Simulation summary

formula, space group, theory, result
SbGaS2Se, "Cm, #8", HSE06 hybrid DFT, volume of the unit cell 303.6 Å³; number of formula units Z 2
LaRhNiSi2, I-4m2, r2SCAN meta-GGA, volume of the unit cell (Z = 2) 170.0 Å³
tantalum niobium bismuth oxide TaNbBi2O10, "Amm2, #38", DFT (PBEsol), volume of the unit cell 506.4 Å³; number of formula units Z 2
zirconium niobium selenide ZrNbSe4, "I-4m2, #119", DFT-LDA, volume of the unit cell 266.2 Å³; number of atoms in the cell 12
CsRb3Gd4Se8, R-3m, DFT (PBEsol), volume of the unit cell (hexagonal axes) 1474 Å³; number of atoms in the cell 48
intermetallic Mo3Rh, "Pm-3n, #223", DFT (PBE), volume of the unit cell (8 atoms) 123.4 Å³; volume per atom 15.42 Å³
molybdenum germanide MoGe, "P4/nmm, #129", DFT (PBEsol), volume of the unit cell (4 atoms) 59.61 Å³
La(CN2)Cl, "P21/m, #11", r²SCAN+rVV10, volume of the unit cell (10 atoms) 158.4 Å³
La3Ru7, R-3m, r2SCAN meta-GGA, "volume of the unit cell (hexagonal axes, Z = 3) 676.2 Å³; volume per atom 22.54 Å³"
intermetallic TaNb2Sn, "Cmcm, #63", r2SCAN meta-GGA, volume of the unit cell 299.2 Å³; number of formula units Z 4
ScGeInTe4, I-4m2, DFT (PBEsol), volume of the unit cell (Z = 2) 402.9 Å³; volume per atom 28.78 Å³
intermetallic FePtMn2, "F-43m, #216", MACE-MPA-0 (machine-learned potential), volume of the unit cell 219.3 Å³; number of formula units Z 4; volume per atom 13.71 Å³
TiPdNiAl, P-6m2, r2SCAN meta-GGA, volume of the unit cell (Z = 2) 115.7 Å³; volume per atom 14.46 Å³
scandium nickel silicide Sc2NiSi4, "Ibam, #72", SevenNet-l3i5 (machine-learned potential), volume of the unit cell (28 atoms) 466.3 Å³
intermetallic TaWAl6, "C2/m, #12", PET-MAD-S 1.6 (machine-learned potential), volume of the unit cell (Z = 2) 243.2 Å³; volume per atom 15.20 Å³
diamond-cubic germanium, -, DFT (PBEsol), volume of the unit cell (8 atoms) 185.3 Å³
In3AlN2As2, "R3m, #160", DFT (PBE), volume of the unit cell (hexagonal axes) 501.3 Å³; number of formula units Z 3
calcium indium iron fluoride CaInFeF6, "P3m1, #156", r2SCAN meta-GGA, volume of the unit cell (Z = 1) 125.7 Å³
potarite (PdHg), "P4/mmm, #123", r2SCAN meta-GGA, volume of the unit cell (2 atoms) 35.37 Å³
potassium tin iodide KSn2I5, "I4/mcm, #140", DFT (PBE), volume of the unit cell 1303 Å³; number of atoms in the cell 32; volume per atom 40.72 Å³
intermetallic ZrFeGa5, "P4/mmm, #123", r2SCAN meta-GGA, volume of the unit cell 113.0 Å³; number of formula units Z 1
intermetallic Sc6AlSn, "P4/mmm, #123", optB88-vdW, volume of the unit cell (8 atoms) 174.6 Å³; volume per atom 21.82 Å³
Zn3SeS2, "Cc, #9", r2SCAN meta-GGA, volume of the unit cell 493.9 Å³; number of formula units Z 4
Rb2CdI3Cl, "Immm, #71", PET-MAD-S 1.6 (machine-learned potential), volume of the unit cell 573.6 Å³; number of formula units Z 2